Crystal  Space group  Functional  Remark  Formation energy [eV atom⁻¹]
Pt2CuIn  I4/mmm  AM05  -  -0.38
CaCu2SiTe4  I-42m  r2SCAN meta-GGA  -  -0.47
VCu3  P6_3/mmc  mBEEF  doubtful: it includes the strain energy of another functional's geometry  0.06
C11H5F4NO  P-1  r²SCAN+rVV10  -  -0.47